We ran r2SCAN+U on Ca3Cr2Ti3O12 in Ia-3d and found that its vibrational free energy (50 K) is 71 meV/atom, its vibrational free energy (100 K) is 70 meV/atom, its vibrational free energy (200 K) is 63 meV/atom, its vibrational free energy (298 K) is 48 meV/atom, its vibrational free energy (600 K) is -31 meV/atom and its vibrational free energy (1000 K) is -191 meV/atom.
When AgCd2InS4 in Cm, #8 is calculated with r2SCAN+rVV10 and r2SCAN (remark: signs depend on the cell's orientation), the piezoelectric strain coefficient (d11) is 2.9 pC/N, the piezoelectric strain coefficient (d12) is -4.7 pC/N, the piezoelectric strain coefficient (d13) is 0.6 pC/N, the piezoelectric strain coefficient (d15) is 20.5 pC/N, the piezoelectric strain coefficient (d24) is -7.5 pC/N and the piezoelectric strain coefficient (d26) is -13.6 pC/N.
We ran PBEsol on In2Al2NP3 in C2, #5 and found that its volume is 19.7 Å³/atom.
When TiNi2Si2 in I4/mmm, #139 is calculated with RPA@r2SCAN, the formation energy is -0.54 eV/atom.
When Mg3BN3 (magnesium boron nitride) in P4/mmm, #123 is calculated with r2SCAN, the thermal expansion at 300 K (a) is 15.2 ppm/K, the thermal expansion at 300 K (b) is 15.2 ppm/K and the thermal expansion at 300 K (c) is 4.1 ppm/K.
When La4Te7 in P-42m, #111 is calculated with r2SCAN+rVV10, the magnetic moment is 0.00 μB/atom.
When BaSrAgAu in Amm2, #38 is calculated with r2SCAN, the states at the Fermi level is 0.67 per eV per atom.
We ran r2SCAN on Ta6Mn5Ir in Immm and found that its nearest neighbours (Ta–Mn) is 2.61 Å and its nearest neighbours (Ta–Ir) is 2.70 Å.